Simulation summary

r2SCAN run on intermetallic Zr2MoTc3 (P6_3/mmc) finished: total magnetic moment = 0.00 μB per formula unit
r²SCAN+rVV10 run on francium plutonium selenide Fr2PuSe3 (C2/m) finished: magnetic moment = 4.00 μB per formula unit
r2SCAN run on barium indium silicide Ba3InSi (C2/m) finished: total magnetic moment = 0.16 μB/formula unit
PBE run on calcium nickel germanide CaNi2Ge2 (I4/mmm) finished: net magnetic moment = 0.00 μB/formula unit